## Mg3AlN3 [P4/mmm]
r2SCAN results
density ρ: 2.844 g/cc
mean nearest-neighbour distance: 1.939 Å
lattice constant a: 3.115 Å
lattice constant c: 8.537 Å
avg. NN distance at the Al site (2 neighbors): 1.748 Å
expt.: Mg3AlN3 (hexagonal): density = 2.8 g/cm³

## monoclinic Ba2VO(PO4)2 [No. 15]
r2SCAN+U results
density ρ: 4.12 g/cc
energy relative to the most stable decomposition products: -19 meV per atom

## TbIr4B4 [P42/n]
r2SCAN+rVV10 results
density ρ: 14.18 g/cc
energy relative to the most stable decomposition products: -25 meV per atom
total DOS at the Fermi energy: 0.24 per eV per atom

## half-Heusler LiZnAs
r2SCAN results
density ρ: 4.75 g/cc
energy relative to the most stable decomposition products: -123 meV per atom
crystal binding energy relative to isolated atoms: 2.60 eV per atom
expt.: density = 4.58 g/cm³ (zincblende)

## monoclinic Ni3PdSb3 [No. 11]
r2SCAN+rVV10 results
density ρ: 9.06 g/cc
energy relative to the most stable decomposition products: 97 meV per atom
crystal binding energy relative to isolated atoms: 4.14 eV per atom
total DOS at the Fermi energy: 0.45 per eV per atom

## orthorhombic ZnVO3 [No. 63]
PBEsol results
density ρ: 3.928 g/cc
mean nearest-neighbour distance: 1.816 Å
lattice constant a: 5.252 Å
lattice parameter b: 10.19 Å
lattice constant c: 5.194 Å
mean separation ⟨d⟩ between zinc and its 5 closest neighbors: 2.034 Å

## orthorhombic B2S3 [No. 40]
optB86b-vdW results
density ρ: 1.90 g/cc
expt.: B2S3 (amorphous, vitreous): density = 1.55 g/cm³

## Nb2Ge [I4/mcm]
r2SCAN results
density ρ: 8.40 g/cc
energy relative to the most stable decomposition products: 85 meV per atom
crystal binding energy relative to isolated atoms: 6.01 eV per atom
total DOS at the Fermi energy: 0.62 per eV per atom

## double perovskite Sr2NdBiO6
r2SCAN+rVV10 results
density ρ: 6.72 g/cc
energy relative to the most stable decomposition products: -24 meV per atom

## tetragonal Y5Ir4Au [No. 123]
r2SCAN results
density ρ: 11.4 g/cc

## glassy aluminum silicon barium yttrium oxide (Al0.58Si0.3Ba0.06Y0.06O1.62)
r2SCAN+rVV10 results
remark: a learned potential made the glass
density ρ: 3.153 g/cc
Young's modulus: 98.836 GPa
average number of nearest neighbors per cation: 4.598
bond length averaged over all bonds: 1.902 Å
energy of formation ΔEf: -3.183 eV per atom

## monoclinic NaSbI4 [No. 13]
r2SCAN+rVV10 results
density ρ: 4.62 g/cc
energy relative to the most stable decomposition products: 1 meV per atom
crystal binding energy relative to isolated atoms: 2.36 eV per atom

## HgZn2SSe2 [Cm]
r2SCAN results
density ρ: 6.118 g/cc
mean nearest-neighbour distance: 2.418 Å
lattice constant a: 13.46 Å
lattice parameter b: 4.024 Å
lattice constant c: 5.768 Å
β (conventional cell): 115.0 deg

## Zr2MoN [Immm]
r2SCAN results
density ρ: 7.250 g/cc
mean nearest-neighbour distance: 2.137 Å
lattice constant a: 3.341 Å
lattice parameter b: 3.985 Å
lattice constant c: 10.06 Å
avg. NN distance at the Mo site (2 neighbors): 1.992 Å

## orthorhombic CsNbWO5F2 [No. 31]
r2SCAN+rVV10 results
density ρ: 5.61 g/cc
energy relative to the most stable decomposition products: 16 meV per atom
crystal binding energy relative to isolated atoms: 6.03 eV per atom

## monoclinic FeGa2AlN4 [No. 4]
r2SCAN results
density ρ: 5.17 g/cc
crystal binding energy relative to isolated atoms: 4.85 eV per atom

## amorphous Ta80Ge20 oxide
r2SCAN+rVV10 results
remark: a learned potential made the glass
density ρ: 6.90 g/cc

## monoclinic In3AsSe3 [No. 8]
r2SCAN+rVV10 results
density ρ: 5.33 g/cc
energy relative to the most stable decomposition products: 18 meV per atom
crystal binding energy relative to isolated atoms: 3.30 eV per atom

## GaMoSbSe5 [P1]
r2SCAN+rVV10 results
density ρ: 5.74 g/cc
energy relative to the most stable decomposition products: 39 meV per atom
crystal binding energy relative to isolated atoms: 3.72 eV per atom

## NaAgCdSe2 [P2/m]
r2SCAN results
density ρ: 5.53 g/cc
crystal binding energy relative to isolated atoms: 2.76 eV per atom

## hexagonal La6IrIn2 [No. 189]
r2SCAN results
density ρ: 7.21 g/cc

## LaScPt [P4/nmm]
r2SCAN results
density ρ: 8.40 g/cc
energy relative to the most stable decomposition products: -7 meV per atom
total DOS at the Fermi energy: 1.06 per eV per atom

## triclinic Y5Sb3O14 [No. 1], NM calculation
r2SCAN results
density ρ: 5.76 g/cc
crystal binding energy relative to isolated atoms: 6.02 eV per atom

## antiperovskite Ca3SnO [No. 221]
r2SCAN+rVV10 results
density ρ: 3.83 g/cc
energy relative to the most stable decomposition products: -68 meV per atom
crystal binding energy relative to isolated atoms: 4.44 eV per atom